{"compound": "YScSe₂", "space_group": "R3m, #160", "method": "r2SCAN", "DOS(EF) [per eV per atom]": 0.24}
{"compound": "Ca₃Hf₂ZrBi₆", "space_group": "C2/m, #12", "method": "PET-OMAD-S (machine-learned potential)", "V/N [Å3/atom]": 28.8}
{"compound": "CaMgCo2F8", "space_group": "Cmmm", "method": "r2SCAN+U", "elastic tensor component C11 [GPa]": 194, "elastic tensor component C12 [GPa]": 18.8, "elastic tensor component C13 [GPa]": 84.2, "elastic tensor component C22 [GPa]": 187, "elastic tensor component C23 [GPa]": 61.8, "elastic tensor component C33 [GPa]": 191}
{"compound": "Sc₄AgIn₃", "space_group": "P4/mmm, #123", "method": "r2SCAN", "⟨q_Bader⟩(Sc) [e]": 1.35, "⟨q_Bader⟩(Ag) [e]": -1.46, "⟨q_Bader⟩(In) [e]": -1.31}